Computed values

LuKRb2I6 (Fm-3m) was studied in r2SCAN+rVV10, where its formation energy relative to the convex hull equals 74 meV atom⁻¹, its cohesive energy equals 3.17 eV per atom, its calculated density equals 4.01 g/cm³ and its formation energy per atom including spin-orbit coupling equals -1.568 eV per atom.
Within r2SCAN+rVV10, ordered Sb2Se2.25S0.75 (P-1) is found to have a formation energy relative to the convex hull of 3 meV atom⁻¹, a cohesive energy of 3.09 eV per atom, a calculated density of 5.44 g/cm³ and a formation energy per atom including spin-orbit coupling of -0.285 eV per atom.
Bi3VO7 (P-1) was studied in r2SCAN meta-GGA, where its formation energy relative to the convex hull equals 0.0 meV atom⁻¹, its cohesive energy equals 4.62 eV per atom, its calculated density equals 7.63 g/cm³ and its formation energy per atom including spin-orbit coupling equals -1.641 eV per atom.
YTb2SmN4 (P2/m) was studied in r2SCAN meta-GGA (remark: 4f levels left out), where its formation energy relative to the convex hull equals 7 meV atom⁻¹ and its calculated density equals 8.38 g/cm³.
Within r2SCAN+U, PuNiKBr6 (P-31c) is found to have a formation energy relative to the convex hull of 44 meV atom⁻¹ and a calculated density of 4.39 g/cm³.
Within r2SCAN+rVV10, Tb2PrNa3Te6 (C2/m) (remark: 4f levels left out) is found to have a formation energy relative to the convex hull of 2 meV atom⁻¹, a calculated density of 5.61 g/cm³ and a formation energy per atom including spin-orbit coupling of -1.559 eV per atom.
K3Cr11S18 (C2/m) was studied in r2SCAN meta-GGA, where its formation energy relative to the convex hull equals 0.0 meV atom⁻¹, its cohesive energy equals 4.11 eV per atom and its calculated density equals 3.48 g/cm³.
Within r2SCAN meta-GGA, U2BaB2O10 (C2/m) is found to have a formation energy relative to the convex hull of 0.0 meV atom⁻¹, a cohesive energy of 6.70 eV per atom, a calculated density of 5.37 g/cm³ and a formation energy per atom including spin-orbit coupling of -3.140 eV per atom.
Within r2SCAN meta-GGA, SnHgGeO5 (C2/c) is found to have a formation energy relative to the convex hull of 14 meV atom⁻¹, a cohesive energy of 4.20 eV per atom, a calculated density of 7.32 g/cm³ and a formation energy per atom including spin-orbit coupling of -1.462 eV per atom.
Within r2SCAN+rVV10, Ba(OH)2·H2O (Pmc2_1) is found to have a formation energy relative to the convex hull of 0.0 meV atom⁻¹, a cohesive energy of 4.17 eV per atom and a calculated density of 3.79 g/cm³. In experiments on Ba(OH)2(H2O) (phase not stated), the density is 3.743 g/cm³ (298 K).
HfAgRbTe3 (P2_1/m) was studied in r2SCAN+rVV10, where its formation energy relative to the convex hull equals 0.0 meV atom⁻¹, its cohesive energy equals 3.94 eV per atom, its calculated density equals 6.57 g/cm³ and its formation energy per atom including spin-orbit coupling equals -0.904 eV per atom.
Ra2YAg5S6 (C2/m) was studied in r2SCAN meta-GGA, where its formation energy relative to the convex hull equals 0.0 meV atom⁻¹, its cohesive energy equals 4.00 eV per atom, its calculated density equals 6.29 g/cm³ and its formation energy per atom including spin-orbit coupling equals -1.202 eV per atom.
Within r2SCAN+rVV10, C10H21NO3 (P2_1) is found to have a formation energy relative to the convex hull of 155 meV atom⁻¹, a cohesive energy of 4.26 eV per atom and a calculated density of 1.30 g/cm³.
Ga2K2As2O7 (Imm2) was studied in r2SCAN meta-GGA, where its formation energy relative to the convex hull equals 23 meV atom⁻¹, its cohesive energy equals 4.36 eV per atom and its calculated density equals 3.40 g/cm³.
Within r2SCAN+U+rVV10, VRbBr3 (P6_3cm) is found to have a formation energy relative to the convex hull of 0.0 meV atom⁻¹ and a calculated density of 4.22 g/cm³.
Within r2SCAN+rVV10, Eu2CsCl5 (I4/mcm) is found to have a formation energy relative to the convex hull of 0.0 meV atom⁻¹, a cohesive energy of 4.23 eV per atom and a calculated density of 4.41 g/cm³.
KFe2PdCl8 (C2/m) was studied in r2SCAN+U+rVV10, where its formation energy relative to the convex hull equals 102 meV atom⁻¹ and its calculated density equals 2.85 g/cm³.
Within r2SCAN+U, PuIn2AuO8 (C2/m) is found to have a formation energy relative to the convex hull of 125 meV atom⁻¹ and a calculated density of 8.23 g/cm³.
Within r2SCAN+U, ULi2NaCl6 (R3) is found to have a formation energy relative to the convex hull of 44 meV atom⁻¹ and a calculated density of 3.38 g/cm³.
TiGaInF6 (C2) was studied in r2SCAN+U, where its formation energy relative to the convex hull equals 150 meV atom⁻¹ and its calculated density equals 3.35 g/cm³.
La3NBr6 (Pbca) was studied in r2SCAN+rVV10, where its formation energy relative to the convex hull equals 0.0 meV atom⁻¹, its cohesive energy equals 4.91 eV per atom and its calculated density equals 5.32 g/cm³.
C10H10N2O3 (P2_1) was studied in r2SCAN+rVV10, where its formation energy relative to the convex hull equals 168 meV atom⁻¹, its cohesive energy equals 5.06 eV per atom and its calculated density equals 1.49 g/cm³.
C12H10CuN6O3 (P-1) was studied in r2SCAN+rVV10, where its formation energy relative to the convex hull equals 255 meV atom⁻¹, its cohesive energy equals 5.06 eV per atom and its calculated density equals 1.92 g/cm³.
Within r2SCAN+rVV10, ThNa4S4 (C2/m) is found to have a formation energy relative to the convex hull of 49 meV atom⁻¹, a cohesive energy of 4.23 eV per atom, a calculated density of 3.18 g/cm³ and a formation energy per atom including spin-orbit coupling of -1.649 eV per atom.
Within r2SCAN+U, V2In2O7 (Cm) is found to have a formation energy relative to the convex hull of 26 meV atom⁻¹ and a calculated density of 5.02 g/cm³.
CuCsCl3 (C2/c) was studied in r2SCAN+U+rVV10, where its formation energy relative to the convex hull equals 0.0 meV atom⁻¹ and its calculated density equals 3.82 g/cm³.
Within r2SCAN+rVV10, K3La2PuS6 (C2/m) is found to have a formation energy relative to the convex hull of 2 meV atom⁻¹, a cohesive energy of 4.91 eV per atom, a calculated density of 4.10 g/cm³ and a formation energy per atom including spin-orbit coupling of -2.119 eV per atom.
skutterudite Co2Ge3S3 was studied in r2SCAN meta-GGA, where its formation energy relative to the convex hull equals 0.0 meV atom⁻¹, its cohesive energy equals 4.16 eV per atom and its calculated density equals 5.60 g/cm³. In the lab, CoGe1.5S1.5 (alloy, skutterudite-type, ordered anions, R3) shows a density of 5.57 g/cm³ (298 K, X-ray density).
NpSm3K4S8 (R-3m) was studied in r2SCAN+rVV10 (remark: 4f levels left out), where its formation energy relative to the convex hull equals 0.0 meV atom⁻¹, its calculated density equals 4.28 g/cm³, its total magnetic moment without the 4f contribution equals 4 μB per formula unit and its formation energy per atom including spin-orbit coupling equals -2.095 eV per atom.
SrH2Br4 (I-42d) was studied in r2SCAN+rVV10, where its formation energy relative to the convex hull equals 50 meV atom⁻¹, its cohesive energy equals 2.93 eV per atom and its calculated density equals 3.85 g/cm³.
Within r2SCAN+rVV10, C15H10BrClO (P-1) is found to have a formation energy relative to the convex hull of 217 meV atom⁻¹, a cohesive energy of 5.21 eV per atom and a calculated density of 1.77 g/cm³.
C18H12N6O4Zn (C2) was studied in r2SCAN+rVV10, where its formation energy relative to the convex hull equals 240 meV atom⁻¹, its cohesive energy equals 5.27 eV per atom and its calculated density equals 1.75 g/cm³.